Simulation summary

Compound & Symmetry & Case & Method & Result \\
\hline
MnCrP$_2$ & Pmn2$_1$, No. 31 & - & DFT (r2SCAN) & Fermi-level density of states 0.25 per eV per atom \\
InPd$_4$Ca & F$\bar{4}$3m, No. 216 & - & DFT (r2SCAN) & mean Bader atomic volume of calcium 12.8 Å3; mean Bader atomic volume of palladium 18.7 Å3; mean Bader atomic volume of indium 20.5 Å3 \\
Cu$_2$SrO$_2$ & I4$_1$/amd, No. 141 & - & DFT (r2SCAN) & softest optical mode frequency at q = 0 (negative if unstable) 49.69 cm-1; κ$_l$,avg (300 K) 2.860 W/(m K); κ$_L$ (⊥ c, 300 K) 2.684 W/(m K); lattice thermal conductivity in the c direction at 300 K 3.213 W/(m K); average lattice thermal conductivity of the isotopically pure crystal at 300 K 2.875 W/(m K) \\
C$_{13}$H$_8$Cu$_2$N$_3$O$_4$ & Cc, No. 9 & - & r²SCAN+rVV10 shifted to the HSE06 gap & n at 589 nm along the indicatrix axis 3° from the crystallographic c axis 1.77; real part of the refractive index for E ∥ b at 589 nm 1.84; refractive index at 589 nm nearly normal to the bc plane 1.86 \\
Ti4CuZn & P4/mmm & (110) surface, 4.1 Å film & hybrid DFT (HSE06) & work function φ 4.05 eV \\
Ga2SbAs & I-42d & As on Ga's site & r²SCAN+rVV10 with HSE06 band edges & ZPL position for electron capture by a center of charge +1 0.59 eV; d$_{FC}$ (electron capture, initial charge state +1) 0.14 eV; mean phonon energy ħω for electron capture at q = +1 20 meV; Huang–Rhys factor S (lower bound, electron capture, q = +1) 6.7; classical barrier height E$_b$ for radiationless electron capture at defect charge +1 0.38 eV; emission peak energy for radiative electron capture in charge state +1 0.45 eV \\
ordered Ba$_{0.5}$Sr$_{0.5}$Cd & R3m, No. 160 & on the lattice of BaSrZn2 & HSEsol & density of states N(E) averaged over approximately E$_F$ ± 0.2 eV 0.867 states/eV per atom; mean magnitude of the group velocity on the Fermi surface 3.422 10⁵ m/s \\
(001)-oriented AlPdCa surface & Pbcm, No. 57 & outermost layer CaPd, subsurface Al & DFT (r2SCAN) & work function φ 2.96 eV \\
AmHP$_4$O$_{12}$ & P$\bar{1}$, No. 2 & - & DFT (r2SCAN) & Am 6d electron count per atom (filled states) 1.1; centre of gravity of the occupied Am 6d states with respect to the top of the valence band -5.58 eV; Am 5f electron count per atom (filled states) 6.2; centre of gravity of the occupied Am 5f states with respect to the top of the valence band -0.48 eV; H 1s electron count per atom (filled states) 0.3; centre of gravity of the occupied H 1s states with respect to the top of the valence band -9.68 eV \\
YbFe4Al8 & I4/mmm & - & DFT (r2SCAN) & ε$_2$^inter(3 eV) 16; ε$_2$^inter(5 eV) 12 \\
Mn$_3$CdSeS$_3$ & P3m1, No. 156 & - & hybrid DFT (HSE06) & calculated E$_g$ 2.11 eV \\
SnAu$_2$K$_2$S$_4$ & P$\bar{1}$, No. 2 & free carriers (electrons) & r²SCAN with spin–orbit coupling & maximum PF/τ at 300 K with a Seebeck coefficient of at least 100 μV/K in magnitude 2.8 ×10¹⁰ W/(m K² s); maximum PF/τ at 600 K with a Seebeck coefficient of at least 100 μV/K in magnitude 7.3 ×10¹⁰ W/(m K² s) \\
C15 Ir$_2$La & - & - & DFT (r2SCAN) & lanthanum phonon band centre 106 cm-1; iridium phonon band centre 107 cm-1 \\
junction between Ge and In$_{0.0625}$Al$_{0.125}$Ga$_{0.8125}$P$_{0.875}$Sb$_{0.125}$, (110) orientation, at the in-plane lattice constant of Ge & - & - & HSE06 with spin–orbit coupling & valence band offset (Ge relative to In$_{0.0625}$Al$_{0.125}$Ga$_{0.8125}$P$_{0.875}$Sb$_{0.125}$) 0.736 eV; calculated E$_g$(Ge) 0.716 eV; calculated E$_g$(In$_{0.0625}$Al$_{0.125}$Ga$_{0.8125}$P$_{0.875}$Sb$_{0.125}$) 1.750 eV \\
(010)-oriented O-form P$_2$O$_5$ surface & - & outermost layer a half layer of O, subsurface O and P, from the bulk band edges & hybrid DFT (HSE06) & surface electron affinity (EA) 3.65 eV \\
Al$_2$Au$_2$Ba & I4/mmm, No. 139 & - & DFT (r2SCAN) & Drude plasma energy ħΩ_p 5.08 eV; rms band velocity at the Fermi level 6.64 ×10⁵ m/s; ρλ 13.7 ×10⁻¹⁶ Ω m²; smallest principal plasma frequency 3.47 eV; ħω_p (max) 5.72 eV; electrical resistivity times electron mean free path (ρ·λ) for transport along the best axis 10.9 ×10⁻¹⁶ Ω m² \\